Calculated properties

We ran DFT-r2SCAN on amorphous SiCN (atomic ratio Si:C:N = 48:12:40, density 2.466 g/cm³) (remark: a learned potential made the glass) and found that its static dielectric constant is 9.368.

When amorphous SiCaLaON (21.9 at.% Si, 14.2 at.% Ca, 4.5 at.% La, 49.4 at.% O and 10.1 at.% N) is calculated with DFT-r2SCAN (remark: a learned potential made the glass), the static dielectric constant is 10.855.

When amorphous tantalum barium oxide (Ba/(Ta+Ba) = 0.24) is calculated with DFT-r2SCAN (remark: a learned potential made the glass), the static dielectric constant is 18.861.

When amorphous SiLaON (32.1 at.% Si, 9 at.% La, 21.2 at.% O and 37.7 at.% N) is calculated with DFT-r2SCAN (remark: a learned potential made the glass), the static dielectric constant is 11.560.

We ran DFT-r2SCAN on amorphous yttrium hafnium zirconium oxide (Hf/(Y+Hf+Zr) = 0.27, Zr/(Y+Hf+Zr) = 0.26) (remark: a learned potential made the glass) and found that its static dielectric constant is 19.348.

We ran DFT-r2SCAN on amorphous silicon zinc boron oxide (Zn/(Si+Zn+B) = 0.34, B/(Si+Zn+B) = 0.3) (remark: a learned potential made the glass) and found that its static dielectric constant is 6.235.

When amorphous zirconium titanium bismuth oxide (Ti/(Zr+Ti+Bi) = 0.22, Bi/(Zr+Ti+Bi) = 0.13) is calculated with DFT-r2SCAN (remark: a learned potential made the glass), the static dielectric constant is 27.0.

When Zr-Sr-O-N glass (cation ratio Zr:Sr = 61:39, N/(N+O) = 0.48) is calculated with DFT-r2SCAN (remark: a learned potential made the glass), the static dielectric constant is 19.829.

We ran DFT-r2SCAN on amorphous La59Ti41 oxide (remark: a learned potential made the glass) and found that its static dielectric constant is 25.1.

We ran DFT-r2SCAN on amorphous niobium lanthanum bismuth silicon oxide (La/(Nb+La+Bi+Si) = 0.18, Bi/(Nb+La+Bi+Si) = 0.12, Si/(Nb+La+Bi+Si) = 0.05) (remark: a learned potential made the glass) and found that its static dielectric constant is 22.474.

We ran DFT-r2SCAN on amorphous aluminum tantalum oxide (Ta/(Al+Ta) = 0.07) (remark: a learned potential made the glass) and found that its static dielectric constant is 9.020.

We ran DFT-r2SCAN on amorphous SiAlCaON (19.2 at.% Si, 14.2 at.% Al, 5 at.% Ca, 55.4 at.% O and 6.2 at.% N) (remark: a learned potential made the glass) and found that its static dielectric constant is 7.565.

We ran DFT-r2SCAN on amorphous silicon zirconium tellurium oxide (Si0.3Zr0.11Te0.59O2) (remark: a learned potential made the glass) and found that its static dielectric constant is 14.624.

When amorphous Ge–Si–Se (40 at.% Ge, 27 at.% Si and 33 at.% Se) is calculated with DFT-r2SCAN (remark: a learned potential made the glass), the static dielectric constant is 15.536.

We ran DFT-r2SCAN on amorphous aluminum hafnium titanium lanthanum oxide (Hf/(Al+Hf+Ti+La) = 0.18, Ti/(Al+Hf+Ti+La) = 0.14, La/(Al+Hf+Ti+La) = 0.08) (remark: a learned potential made the glass) and found that its static dielectric constant is 14.248.

We ran DFT-r2SCAN on amorphous SiBMgON (30.6 at.% Si, 6.6 at.% B, 4.1 at.% Mg, 25.8 at.% O and 32.9 at.% N) (remark: a learned potential made the glass) and found that its static dielectric constant is 6.412.